Computed values

formula & space group & functional & result \\
\hline
Hf3O8Sn & P2 & r2SCAN & volume of the unit cell 145.9 Å³; number of formula units Z 1 \\
MoPd6Pt2 & C2/m & r2SCAN & volume of the unit cell 269.1 Å³; number of atoms in the cell 18 \\
Nb3Sn2V4 & P-3m1 & PBEsol & volume of the unit cell (Z = 1) 144.4 Å³ \\
InSe & C2/m & PET-MAD-S 1.6+D3(BJ) (machine-learned potential) & volume of the unit cell (Z = 4) 235.6 Å³ \\
IIn & Cmcm & r2SCAN+rVV10 & volume of the unit cell (Z = 4) 288.0 Å³ \\
Ag6CdLi5Sn4 & Fmm2 & CHGNet 0.3.0 (machine-learned potential) & volume of the unit cell (Z = 4) 1204 Å³; volume per atom 18.81 Å³ \\
FH5Rb2Sn & I4mm & PBEsol & volume of the unit cell 304.1 Å³; number of formula units Z 2; volume per atom 16.89 Å³ \\
AgAuZr2 & P4mm & WC & volume of the unit cell (Z = 1) 77.65 Å³ \\